formula, symmetry, theory, result
RbKSi2H6, R-3m, r2SCAN+U ΔSCF estimate, estimated 5d level depth (E_C − E_5d) of divalent europium 1.39 eV
HfTi3N4, P-6m2, PBEsol, mean density of states in a window of roughly ±0.2 eV centred on E_F 0.325 states/eV per atom